the cation-first GaIn$_{3}$P$_{2}$Sb$_{2}$/InAs interface with InAs under +0.8% strain was studied in VASP (LAK) (remark: positive if it keeps its carrier in the second material), where its valence band offset equals -0.442 eV and its conduction band offset (CBO) equals 0.207 eV.